SCAN gives B2 CoGa (+3.6% axial strain in the [001] direction) (remark: doubtful: the average over energy may be far from the value at the Fermi level itself, and can even change the other way) an average DOS within approximately ±0.2 eV of the Fermi level of 0.519 states/eV per atom. MS-B86bl gives Mo4AuGeC2 (P-6m2) an average DOS within approximately ±0.2 eV of the Fermi level of 0.556 states/eV per atom. r²SCAN predicts that Ag2CuInS4 (I-42m) (-0.8% biaxial strain in the (001) plane) (remark: doubtful: the average over energy may be far from the value at the Fermi level itself, and can even change the other way) has an average DOS within approximately ±0.2 eV of the Fermi level of 0.685 states/eV per atom. r²SCAN+rVV10 gives TiPt2Se4Te2 (P-3m1) (+1% axial strain in the [11-20] direction) an average DOS within approximately ±0.2 eV of the Fermi level of 0.299 states/eV per atom, a near-EF spin polarization of 65.83 % and a maximum local spin moment of 0.311 Bohr magnetons.